Computed values

Sr₃AgAu₂ [Cmmm] by r2SCAN meta-GGA -> imaginary part of the interband dielectric function at 0.5 eV 12, imaginary part of the interband dielectric function at 0.75 eV 4.1, imaginary part of the interband dielectric function at 1 eV 4.0, imaginary part of the interband dielectric function at 1.25 eV 4.4, imaginary part of the interband dielectric function at 1.5 eV 4.4, imaginary part of the interband dielectric function at 2 eV 6.4